AlGaN (Al fraction 0.125)/AlGaN (Al fraction 0.375) interface, coherently strained to (0001)-oriented GaN by HSE06+SOC (remark: this method failed a lab check: barrier for holes) => valence band offset ΔE_v (positive if lower in Al0.375Ga0.625N) 0.130 eV
monoclinic SrCa5O6 (C2/m), at 300 K by r2SCAN => κ_L 8.9 W/mK, lattice thermal conductivity without isotope scattering 9.0 W/mK, κ_L at 100 nm grain size 5.5 W/mK, thermal diffusivity of the lattice 3.6 mm²/s, heat capacity at constant volume (C_v) 2.46 MJ/(m³ K), mode-heat-capacity-weighted average anharmonic linewidth as a percentage of frequency 1.9
HfZnGe (I4/mmm) by r2SCAN => volume-normalized absorption cross section of a small nanosphere in water (400–700 nm) 11 μm²/μm³, volume-normalized absorption cross section of a small nanosphere in water (700–1350 nm) 6.2 μm²/μm³
Sr5Bi2Te2S6 (P-3m1) by r²SCAN+rVV10 => shear modulus of elasticity 25.1 GPa, tensile modulus 62.4 GPa, Poisson's ratio 0.24, calculated density 5.00 g/cm3, bulk modulus −V(∂P/∂V) 39.4 GPa, Ranganathan–Ostoja-Starzewski anisotropy index 0.79
orthorhombic ScHfAu4Si2 (Amm2), on the lattice of ScHfPt4Si2 by SevenNet-0 (machine-learned potential) => bulk modulus B 202 GPa
monolayer ZrS2 on Ga(010) by r²SCAN+rVV10 => unrelaxed separation energy per unit area 0.813 J/m², height of the monolayer above the substrate surface 2.34 Å, work function Φ of the contact 4.842 eV, change in E_vac after adding the 2D layer 0.403 eV
Cs3IO5 (Cmcm) by GW (G0W0 from r²SCAN) => calculated bandgap energy 5.06 eV
cubic Gd2RuGa6 (Fm-3m) by r2SCAN => ω_p 3.21 eV, rms electron group velocity at E_F 3.73 ×10⁵ m/s, bulk resistivity × electron mean free path 19.9 ×10⁻¹⁶ Ω m²
HfTi4Mn (C2/m) by r2SCAN => bare conduction-electron plasma energy E_p 2.75 eV, smallest principal Drude plasma energy ħω_p 2.42 eV, energy of the lowest-lying plasmon 14.72 eV, α_s (opaque sample) 41 %, visible transmittance T_vis at a film thickness of 10 nm 16 %, width of the hyperbolic region 0.00 eV
LiNi2H3P4O14 (Cc) by r²SCAN+U (remark: without LO-TO splitting) => highest phonon wavenumber at q = 0 (without LO–TO splitting) 3085 cm-1
theta-aluminum oxide, Si-Si pair (Si_Al–Si_Al) by HSE06 => pairing energy for (Si_Al–Si_Al)^•• from Si_Al^• + Si_Al^• (positive means attraction) -0.41 eV, pairing energy for (Si_Al–Si_Al)^× from Si_Al′ + Si_Al^• (positive means attraction) 1.41 eV, pairing energy for (Si_Al–Si_Al)′′ from Si_Al′ + Si_Al′ (positive means attraction) 1.26 eV
hexagonal Y3Ir2In4 (P-6) by r2SCAN => bulk modulus B 94 GPa
monoclinic Ca3Pt2Si4 (C2/m) by r2SCAN => E_form -0.91 eV/atom
hexagonal Sc3PdPt2Ga3 (P-62m) by r2SCAN => ω_p 3.95 eV, rms electron group velocity at E_F 4.15 ×10⁵ m/s, bulk resistivity × electron mean free path 14.6 ×10⁻¹⁶ Ω m², plasma frequency along the direction where it is lowest 3.18 eV, Drude plasma energy (maximum over directions) 5.14 eV, ρλ product along the best axis 8.43 ×10⁻¹⁶ Ω m²
Au3In5Sn, film, in (010) orientation,, about 14 Å thick ({110} on the underlying cubic axes) by HSE06 => calculated bandgap energy 0.00 eV
tetragonal Pr2BiN (P4/nmm), electrons as charge carriers by r²SCAN+SOC (remark: The undoped crystal's own electrons and holes change the coefficient by 10 μV/K or more up to 10²⁰ per cm³ at 300 K, up to 10²⁰ at 600 K and up to 10²¹ at 900 K, and the second set's often at heavier doping and lower temperature too. Those values, of which some even have their sign reversed, hang on the overlap, and on giving electrons and holes the same relaxation time. r2SCAN can close a real gap. In the DFT code and without spin-orbit coupling, HSE06 gives these bands no gap) => thermoelectric power (TEP) at 900 K with doping of 1e+18 per cubic centimetre -6 μV/K, thermoelectric power (TEP) at 900 K with doping of 1e+19 per cubic centimetre -7 μV/K, thermoelectric power (TEP) at 900 K with doping of 1e+20 per cubic centimetre -18 μV/K, thermoelectric power (TEP) at 900 K with doping of 1e+21 per cubic centimetre -72 μV/K
Sr2ZnRuO5 (Cmc21) by r2SCAN => spontaneous polarisation 37.6 μC/cm², switching energy barrier ΔE (upper limit) 35.0 meV/atom, upper bound on the polar well depth 35.0 meV/atom, upper bound on the ideal switching field 17.7 MV/cm, E_nonpolar − E_polar 35.0 meV/atom
Ac2PuN4 (I4/mmm) by r2SCAN => magnetic moment 0.29 μ_B/atom
rhombohedral Ba6AsP3 (R3) by r²SCAN+rVV10 => energy above the hull (EAH) 70 meV/atom, cohesive energy E_c 3.92 eV/atom, calculated density 3.98 g/cm3
tetragonal BiInSn2Te4 (I-4m2) by HSE06 => calculated bandgap energy 0.00 eV
KZn2F5 (Immm) by HSE06 => calculated bandgap energy 6.44 eV
Tl2PaNpO6 (I4/mmm) by r2SCAN => electron effective mass m* 17.00 mₑ
Fr2NaSbBr6 (Fm-3m) by HSE06 => calculated bandgap energy 3.17 eV
orthorhombic Co3U2O8 (Pnnm) by r²SCAN+U => energy above the hull (EAH) 19 meV/atom, calculated density 7.99 g/cm3